First-principles data

Co2Mg2Ge (space group P4/mbm)
functional: SevenNet-l3i5 (machine-learned potential)
volume of the conventional unit cell: 149.8 Å³
number of atoms in the cell: 10

Zn2SeTe (space group R3m)
functional: GGA-PBE
cell volume (hexagonal axes): 1288 Å³
number of formula units Z: 12

Cs2HAuI6 (space group I4/mmm)
functional: PET-OMat-S (machine-learned potential)
unit cell volume (Z = 2): 880.4 Å³

NiAs-type BaO (space group P63/mmc)
functional: PBEsol+D3(BJ)
cell volume V: 78.16 Å³
number of atoms in the cell: 4
volume per atom: 19.54 Å³

InAu6SrSb2 (space group Cmcm)
functional: r²SCAN
unit cell volume: 944.4 Å³
number of formula units Z: 4

Cs2N3Br (space group P4/mbm)
functional: r²SCAN
cell volume (12 atoms): 333.9 Å³
volume per atom: 27.83 Å³

BaPaO2N (space group P4/mbm)
functional: r²SCAN
cell volume V (10 atoms): 170.9 Å³
volume per atom: 17.09 Å³

GaInN2 (space group P3m1)
functional: vdW-DF-cx
volume of the conventional unit cell: 110.3 Å³
number of formula units Z: 2
volume per atom: 13.79 Å³